Calculated properties

- NaTlIn₂I₈ [I4̄m2]: r2SCAN+rVV10 distance to the convex hull 68 meV per atom, crystal binding energy relative to isolated atoms 2.42 eV per atom, ρ 4.37 g/cc, formation energy with SOC -0.691 eV per atom
- Cs2CaCdBr6 [P-3m1]: r2SCAN+rVV10 distance to the convex hull 9 meV per atom, crystal binding energy relative to isolated atoms 3.27 eV per atom, ρ 4.29 g/cc
- NaBa₃NbS₆ [R3̄c]: r2SCAN+rVV10 distance to the convex hull 0.0 meV per atom, crystal binding energy relative to isolated atoms 4.96 eV per atom, ρ 4.16 g/cc
- HfZrPt2Sn2 [Pm]: r²SCAN distance to the convex hull 0.0 meV per atom, crystal binding energy relative to isolated atoms 6.11 eV per atom, ρ 11.58 g/cc, formation energy with SOC -1.118 eV per atom